DFT results

ordered In0.2Ga0.8Sb (Cm), Zn_{Ga} defect (site 1 of 4), 8.33% Zn doping by PBE+D3(BJ) -> theoretical highest occupied to lowest unoccupied eigenvalue gap 0.000 eV
Pt (Fm-3m) by r²SCAN -> bulk modulus 273 GPa [observed: bulk modulus 282.7 GPa (fcc, 298 K, derived from single-crystal elastic constants)]